Calculated properties

Within DD-RSH-CAM, MgSnO3 (space group Cmcm, #63) is found to have a calculated band-gap energy of 5.39 eV. Experimentally, MgSnO3 (phase not stated) has an optical gap of 3.38 eV (film, direct allowed, spray-deposited from 1:1 Mg:Sn solution, annealed at 500 C, Tauc plot).

CsLuMo2O8 (space group P-3m1, #164) was studied in r2SCAN, where its distance to the convex hull equals 8 meV/atom, its cohesive energy per atom equals 5.87 eV/atom and its density ρ equals 4.17 g/cc.

Within r2SCAN+U, MnHfSb2O8 (space group Cmmm, #65) (calculated at 600 K) is found to have a lattice component of thermal conductivity (κ_l) of 9.1 W/(m K), an isotope-pure lattice thermal conductivity (LTC) of 9.1 W/(m K), a phonon thermal conductivity κ_ph in grains of size 100 nm of 6.3 W/(m K), a lattice thermal diffusivity α_L of 2.9 mm²/s, a volumetric heat capacity at constant volume of 3.17 MJ/(m³ K) and a heat-capacity-weighted anharmonic linewidth-to-frequency ratio in percent of 2.6.

Within r2SCAN, RbGd2F7 (space group Cmmm, #65) is found to have a cell volume per atom of 18.1 Å3/atom.